Calculated properties

Task: estimate the HSE06+BSE result for CaBa₂F₆ (space group Immm, No. 71).
Answer: binding energy of the lowest direct exciton 1.191 eV, energy of the lowest bright exciton 7.558 eV and refractive index at 589 nm with excitons 1.560

Q: What does r2SCAN meta-GGA give for a neutral iridium vacancy defect (Vac_Ir) in AlIr₂ (space group P2/m, No. 10)?
A: The change of the net moment by a vacancy is 0.00 μB.

Q: What does r2SCAN meta-GGA give for tetragonal Mo₂B (space group I4/mcm, No. 140)?
A: The density is 9.24 g/cm³, the energy above competing phases is 21 meV/atom, the cohesive energy is 6.13 eV/atom and the states at Fermi level is 0.66 per eV per atom.
When it is measured, the density is 9.31 g/cm³ (X-ray density).

Task: estimate the DFT (PBEsol) result for CrB-type NbB (space group Cmcm) (-1.6% biaxial strain in the (001) plane).
Answer: density of states within about 0.2 eV of the Fermi level 0.226 states/eV per atom, mean Fermi velocity 6.088 10⁵ m/s, energy relative to the unstrained cell 11.20 meV/atom and mean in-plane stress, positive in tension -10.30 GPa

Q: What does r2SCAN+rVV10 give for WMoTe2Se2 (space group P-3m1)?
A: The energy above hull is 35 meV/atom, the cohesive energy is 4.56 eV/atom, the density is 8.33 g/cm³ and the formation energy with spin-orbit coupling is -0.409 eV/atom.

Task: estimate the DFT-LDA result for Ag₅Pd₄ (space group C2/m, No. 12) (+0.75% biaxial strain parallel to (001)).
Answer: density of states within about 0.2 eV of the Fermi level 0.363 states/eV per atom

Task: estimate the r2SCAN + SOC result for conduction-band electrons in ErRbS₂ (space group R3̄m, No. 166).
Answer: Seebeck coefficient at 300 K (doping 1e+18 per cm³) -529 μV/K, Seebeck coefficient at 300 K (doping 1e+19 per cm³) -332 μV/K, Seebeck coefficient at 300 K (doping 1e+20 per cm³) -151 μV/K and Seebeck coefficient at 300 K (doping 1e+21 per cm³) -41 μV/K

Q: What does HSE12s give for Sn₂PbFe₃ (space group P6/mmm, No. 191) (remark: not the ground state)?
A: The net moment is 1.5 μB per atom.

Task: estimate the HSE06 hybrid DFT result for In₃VO₆ (space group R3, No. 146) (remark: doubtful: it includes the strain energy of another functional's geometry).
Answer: energy of mixing from In2O3 and V2O3 in the R-3c structure 21.31 meV/atom

Q: What does r2SCAN+rVV10 and r2SCAN give for Mg₂TeSe (space group P3m1, No. 156)?
A: The largest longitudinal e is 0.42 C/m², the largest longitudinal d is 10.1 pC/N, the largest shear d is 15.0 pC/N, the size of hydrostatic d is 1.1 pC/N, the largest longitudinal g is 140 mV m/N and the largest thickness coupling k2 is 3.7 %.

Q: What does LAK give for Al₃PAs₂ (space group I4̄m2, No. 119)?
A: The hole mass (harmonic mean over directions) is 0.316 m_e.

Task: estimate the r2SCAN meta-GGA result for SnAu₄Sb (space group F4̄3m, No. 216).
Answer: electrons per atom (filled shells, Sb 5s) 1.9, band centre from the Fermi level (filled shells, Sb 5s) -8.86 eV, electrons per atom (filled shells, Sb 5p) 3.3 and band centre from the Fermi level (filled shells, Sb 5p) -3.17 eV

Q: What does HSE06 hybrid DFT give for LaFe12O19 (space group Cmcm)?
A: The sizes of the largest moments within atomic spheres (Fe) is 3.97 μB and the sizes of the largest moments within atomic spheres (O) is 0.38 μB.

Q: What does r2SCAN meta-GGA give for half-Heusler SnAuHo (300 K)?
A: The frequency below which heat is carried in 100 nm grains (50%) is 62 cm-1 and the frequency below which heat is carried in 100 nm grains (90%) is 125 cm-1.

Q: What does SCAN+rVV10 give for Ga₆Ba₅ (space group P6̄m2, No. 187)?
A: The density of states within about 0.4 eV of the Fermi level is 0.568 states/eV per atom.

Task: estimate the r2SCAN meta-GGA result for Ce6CO5 (space group C2/m).
Answer: electrons per atom (filled shells, O 2p) 4.7 and band centre from the Fermi level (filled shells, O 2p) -5.43 eV